HSEsol gives Si6O11S2 (C2, no. 5) a magnetic moment of 0.00 μB per formula unit.